Calculated properties

Crystal; Space group; System; Functional; Remark; Formation enthalpy [eV]
Th3Au3Pb4; I-43d, #220; neutral Pb-site vacancy, Pb-rich growth conditions; DFT (r2SCAN); ends as Au on Pb's site beside a vacancy of Au; 1.58
α-LiGaO2; R-3m, #166; neutral Ga-site vacancy, Ga-rich growth conditions; DFT (r2SCAN); -; 9.61
Fe6Ge5; C2/m; neutral Ge vacancy, site 4i at 0.15 0 0.11, Ge-rich; DFT (r2SCAN); ends as Fe on Ge's site beside a vacancy of Fe; 0.46
Cu3In2; P-3m1, #164; neutral In-site vacancy, 45-atom simulation cell, Cu-rich chemical potentials; MACE-MPA-0 (machine-learned potential); -; 0.92
AgSn5; Fmmm, #69; neutral Sn-site vacancy (site 2 of 3), 24-atom simulation cell, Sn-rich chemical potentials; PET-OMAD-S (machine-learned potential); doubtful: it relaxed to a cell whose proportions differ from the given one's by over 8%; 0.64
Zr8C4O; P-4m2, #115; neutral C-site vacancy (site 1 of 3), 26-atom supercell, referenced to the pure elements; DFT (LDA); doubtful: it includes the strain energy of another functional's geometry; 2.21
EuGe2-type BaSi2; -; neutral Ba-site vacancy, 27-atom simulation cell, Ba-rich chemical potentials; DFT (LDA); doubtful: it includes the strain energy of another functional's geometry; 2.90
CrNi6Sb; P4/mmm, #123; neutral Ni-site vacancy (next to 4 Cr and 8 Ni), 32-atom supercell, referenced to the pure elements; DFT (r2SCAN); -; 1.99